Simulation summary

Y3Cu6Sn5 (Immm) | DFT (r2SCAN) | mean interband ε2 from 800 to 2500 nm: 33
KLiTe (P4/nmm) | r²SCAN+rVV10 | hole mass (in the ab plane): 0.73 m_e
Bi₂O₂(SeO₄) (Ccce), F on the O site (F_{O}), 8h position, fractional coordinates 0.25, 0, 0.01 | DD-RSH-CAM | transition level above valence band (+1/-1): 3.17 eV | transition level below conduction band (+1/-1): 1.16 eV
Ti₃TaNb₂Ru₆ (P-3m1) | optB86b-vdW | density of states within about 0.4 eV of the Fermi level: 1.152 states/eV per atom
SrZnF6 (P-1) | hybrid DFT (HSE06) | electronic permittivity: 3.07 | refractive index: 1.75 | birefringence: 0.714 | reflectance below the gap: 0.075 | electronic polarisability: 10.2 Å³ per formula unit
(110)-oriented Ag₂Ga₂TeSe₃ surface (C2), outermost layer Se, subsurface Ga, from the bulk band edges | r²SCAN+rVV10 | surface ionization energy: 5.68 eV
MgCrV(PO₄)₂F₂ (P-1) | r²SCAN+U | field gradient Vzz (Mg): 1.58 ×10²¹ V/m² | field gradient's asymmetry (Mg): 0.52 | quadrupole coupling size (Mg): 7.62 MHz | highest NQR line (Mg): 2.18 MHz | field gradient Vzz (Cr): 4.84 ×10²¹ V/m² | field gradient's asymmetry (Cr): 0.20
Y₆FeSe₂ (P-62m) | DFT (r2SCAN) | field gradient Vzz (Fe): -1.21 ×10²¹ V/m² | field gradient's asymmetry (Fe): 0.00 | field gradient Vzz (Se): -3.56 ×10²¹ V/m² | field gradient's asymmetry (Se): 0.00
Sr₂Ag₂TeSeF₂ (P4mm) | r²SCAN shifted to the HSE06 gap | refractive index at 589 nm (across c): 2.64 | refractive index at 589 nm (along c): 2.54
CsRbSnSe₃ (C2/m) | r²SCAN+rVV10 | mean Bader basin volume (Cs): 41.0 Å³ | mean Bader basin volume (Rb): 29.8 Å³ | mean Bader basin volume (Sn): 21.5 Å³ | mean Bader basin volume (Se): 44.1 Å³
P-3c1 Mg4Ta2O9(0001) on P63/mmc MoSe2(0001) | r²SCAN+rVV10 | work of separation: 0.430 J/m² | shortest distance across: 2.82 Å | interface dipole: -0.0201 eV
tetragonal SrHCl (001)/layered hexagonal MgMoN₂ (10-12) heterointerface | r²SCAN+rVV10 with HSE06 band edges | valence offset (film less substrate): -3.14 eV | conduction offset (film less substrate): 0.63 eV
Ag₂AuPS₄ (Fmm2) | DFT (r2SCAN) | largest electrons' part of the Pockels coefficient: 2.95 pm/V
(001)-oriented Ba₃RuNb₄O₁₄F surface (P4bm) | DFT (r2SCAN) | surface energy: 0.78 J/m²
CaYPtGa (Amm2) | DFT (r2SCAN) | elastic constant (C44): 24.3 GPa | elastic constant (C55): 35.7 GPa | elastic constant (C66): 32.9 GPa
GaV2O4 (I41/amd) | r²SCAN+U | largest atomic moment: 1.83 μB | magnetisation: 0.00 T | size of the spin polarisation at Fermi level: 0.00 %
Mg₂PdCuGa₄ (Amm2) | DFT (r2SCAN) | formation energy: -0.34 eV per atom
CrPt₇ (Fm-3m) | DFT (r2SCAN) | formation energy: -0.16 eV per atom
orthorhombic copper(II) tantalate (Pmmm) | r²SCAN+U | other spins edge below the valence band top: 0.20 eV | other spins edge above the conduction band bottom: 0.05 eV
BaMnSn (P4/nmm) | PET-OMat-S (machine-learned potential) | volume: 31.7 Å³ per atom
La₆Sb₂TeSe₃ (C2/m) | r²SCAN+rVV10 | band centre from the Fermi level (filled shells, Sb 5p): -2.40 eV | electrons per atom (filled shells, Te 5s): 1.6 | band centre from the Fermi level (filled shells, Te 5s): -12.12 eV | electrons per atom (filled shells, Te 5p): 4.4 | band centre from the Fermi level (filled shells, Te 5p): -3.84 eV | electrons per atom (filled shells, Se 4p): 4.5
YSc₂HfRh₄ (R-3m) | DFT (r2SCAN) (remark: metallic, and in good metals electrons carry most of the heat) | bulk over shear modulus: 5.25 | longitudinal sound speed: 4.49 km/s | transverse sound speed: 1.75 km/s | mean sound speed: 1.98 km/s | Debye temperature: 227 K | minimum lattice thermal conductivity: 0.66 W/(m K)
TaPt₂ (Cmcm) | PBEsol + spin-orbit coupling | phonon-limited resistivity at 300 K: 27.0 μΩ cm
ZnSbAs (P3m1), -4.5% biaxial strain in the (0001) plane | optPBE-vdW | volume: 21.9 Å³ per atom
Li₂PdRhF₈ (Cmmm) | r²SCAN shifted to the HSE06 gap | calculated onset above band gap: 0.18 eV | onset of direct absorption at 10 per μm: 2.47 eV | direct absorption at 589 nm: 0.93 per μm | efficiency of an ideal solar cell 0.5 μm thick by direct absorption: 17.1 %
L12 ScRh₃ (111)/cubic YPd₃ (111) | r²SCAN+rVV10 | work of separation: 3.83 J/m² | shortest distance across: 2.77 Å | contact potential: 0.111 eV
(311)-oriented Lu₂ZnO₄ surface (C2/m), outermost layer 2 Lu, subsurface ZnO₄, from the bulk band edges | DFT (r2SCAN) | surface ionization energy: 5.30 eV
CdScInCl₆ (P312) | r²SCAN+rVV10 | hole mass (in the ab plane): 1.6 m_e | hole mass (along c): 0.69 m_e
Rb₂CuTaS₄ (Fddd), conduction electrons | HSE06 + spin-orbit coupling | highest power factor over relaxation time (300 K): 11 ×10¹⁰ W/(m K² s) | highest power factor over relaxation time (600 K): 16 ×10¹⁰ W/(m K² s) | highest power factor over relaxation time (900 K): 17 ×10¹⁰ W/(m K² s)
(110)-oriented ScCuSnS₃ surface (Cmc2₁), film 10.8 angstroms in thickness | WC | surface electron affinity: 3.79 eV
Na₄RuSi (P4/nmm) | DFT (r2SCAN) | formation energy: -0.16 eV per atom
Ca₅Bi (Cmmm) | DFT (r2SCAN) | electrons per atom (filled shells, Bi 6s): 1.9 | band centre from the Fermi level (filled shells, Bi 6s): -11.06 eV | electrons per atom (filled shells, Bi 6p): 4.9 | band centre from the Fermi level (filled shells, Bi 6p): -2.62 eV